crystal, symmetry, functional, result
RbClF, I4/mmm, PBEsol+D3(BJ), unit-cell volume (12 atoms) 276.9 Å³; volume per atom 23.07 Å³
Pb₂Zn₂TeSe₃, Fmm2, GGA-PBE, unit-cell volume 1043 Å³; number of formula units Z 4; volume per atom 32.59 Å³